DFT results

Formula, Symmetry, Case, experimental value, Functional, Remark, Result
TlErP₂Se₆, No. 4, at 300 K, -, r²SCAN+rVV10, -, lattice thermal conductivity along the a axis 0.83 W/m-K; b-direction phonon thermal conductivity kph 0.80 W/m-K; lattice part of the thermal conductivity along c 0.45 W/m-K
CdZnS₂, No. 122, at 300 K, -, r2SCAN, -, lattice thermal conductivity along the a axis 11 W/m-K; b-direction phonon thermal conductivity kph 11 W/m-K; lattice part of the thermal conductivity along c 9.6 W/m-K
DyZnPO, R-3m, at 600 K, -, r2SCAN, -, lattice thermal conductivity along the a axis 4.3 W/m-K; b-direction phonon thermal conductivity kph 4.3 W/m-K; lattice part of the thermal conductivity along c 2.5 W/m-K
V2C, P-3m1, at 600 K, -, r2SCAN, "metallic, and in good metals electrons carry most of the heat; by r2SCAN, their part is 30 W/(m K) at 300 K; the lattice part leaves out scattering by electrons, so may be too high", κL 62 W/m-K; isotopically pure lattice thermal conductivity 62 W/m-K; lattice thermal conductivity including grain-boundary scattering (100 nm grains) 39 W/m-K; lattice contribution to the thermal diffusivity 18 mm²/s; isochoric volumetric heat capacity 3.51 MJ/(m³ K); heat-capacity-weighted anharmonic linewidth (% of frequency) 0.69
VSb2O5, Pnma, at 600 K, -, r²SCAN+U, -, lattice thermal conductivity along the a axis 2.6 W/m-K; b-direction phonon thermal conductivity kph 1.2 W/m-K; lattice part of the thermal conductivity along c 0.67 W/m-K
Sr3CaTe4, Cmmm, at 600 K, -, r²SCAN+rVV10, -, κL 3.4 W/m-K; isotopically pure lattice thermal conductivity 3.4 W/m-K; lattice thermal conductivity including grain-boundary scattering (100 nm grains) 2.4 W/m-K; lattice contribution to the thermal diffusivity 2.9 mm²/s; isochoric volumetric heat capacity 1.15 MJ/(m³ K); heat-capacity-weighted anharmonic linewidth (% of frequency) 2.8
Rb4CuSi2O7, P-1, at 300 K, -, r2SCAN, -, b-direction phonon thermal conductivity kph 0.88 W/m-K
tantala (Ta₂O₅), No. 8, at 300 K, "Ta2O5 (phase not stated): thermal conductivity 0.12 W/(m K) (cross-plane, 0.5-2.0 um sputtered film on silicon)", r2SCAN, -, lattice thermal conductivity along the a axis 2.5 W/m-K; b-direction phonon thermal conductivity kph 1.8 W/m-K; lattice part of the thermal conductivity along c 3.3 W/m-K
AlSiAsSe, No. 156, at 600 K, -, r²SCAN+rVV10, -, lattice thermal conductivity along the a axis 19 W/m-K; b-direction phonon thermal conductivity kph 19 W/m-K; lattice part of the thermal conductivity along c 1.1 W/m-K
MnIrS₃, No. 148, at 600 K, -, r2SCAN, "metallic, and in good metals electrons carry most of the heat; the lattice part leaves out scattering by electrons, so may be too high", lattice thermal conductivity along the a axis 3.8 W/m-K; b-direction phonon thermal conductivity kph 3.8 W/m-K; lattice part of the thermal conductivity along c 2.3 W/m-K
HfSnS₄, No. 10, at 600 K, -, r²SCAN+rVV10, -, κL 2.4 W/m-K; isotopically pure lattice thermal conductivity 2.4 W/m-K; lattice thermal conductivity including grain-boundary scattering (100 nm grains) 1.7 W/m-K; lattice contribution to the thermal diffusivity 1.3 mm²/s; isochoric volumetric heat capacity 1.76 MJ/(m³ K); heat-capacity-weighted anharmonic linewidth (% of frequency) 7.5
nickel selenite (NiSeO₃), No. 62, at 600 K, -, r²SCAN+U, -, κL 3.5 W/m-K; isotopically pure lattice thermal conductivity 3.6 W/m-K; lattice thermal conductivity including grain-boundary scattering (100 nm grains) 3.0 W/m-K; lattice contribution to the thermal diffusivity 1.0 mm²/s; isochoric volumetric heat capacity 3.48 MJ/(m³ K); heat-capacity-weighted anharmonic linewidth (% of frequency) 4.0
double perovskite Sm₂NiMnO₆, -, at 300 K, -, r²SCAN+U, -, κL 6.9 W/m-K; isotopically pure lattice thermal conductivity 7.1 W/m-K; lattice thermal conductivity including grain-boundary scattering (100 nm grains) 4.1 W/m-K; lattice contribution to the thermal diffusivity 2.4 mm²/s; isochoric volumetric heat capacity 2.89 MJ/(m³ K); heat-capacity-weighted anharmonic linewidth (% of frequency) 1.8
Be2SnGeP4, I-4, at 600 K, -, r2SCAN, -, κL 18 W/m-K; isotopically pure lattice thermal conductivity 19 W/m-K; lattice thermal conductivity including grain-boundary scattering (100 nm grains) 7.2 W/m-K; lattice contribution to the thermal diffusivity 8.5 mm²/s; isochoric volumetric heat capacity 2.09 MJ/(m³ K); heat-capacity-weighted anharmonic linewidth (% of frequency) 0.77
Rb3CrCl6, R-3c, at 300 K, -, r²SCAN+U+rVV10, -, lattice thermal conductivity along the a axis 0.83 W/m-K; b-direction phonon thermal conductivity kph 0.83 W/m-K; lattice part of the thermal conductivity along c 0.54 W/m-K
magnesium metagermanate (MgGeO₃), No. 11, at 300 K, -, r²SCAN+rVV10, -, lattice thermal conductivity along the a axis 15 W/m-K; b-direction phonon thermal conductivity kph 39 W/m-K; lattice part of the thermal conductivity along c 5.5 W/m-K